Calculated properties

Heusler TmPd2Sn / r²SCAN / λ at the reflectance dip: 430 nm / reflectance at the local minimum of the reflection spectrum: 24 %
monoclinic Y6C2PS3 (C2/m) / r²SCAN / λ at the reflectance dip: 390 nm / reflectance at the local minimum of the reflection spectrum: 24 %
tetragonal Sr5Au4Sn (P4/mmm) / r²SCAN / λ at the reflectance dip: 450 nm / reflectance at the local minimum of the reflection spectrum: 24 %
cubic Fe2MoAl (Fm-3m) / r²SCAN / λ at the reflectance dip: 550 nm / reflectance at the local minimum of the reflection spectrum: 53 %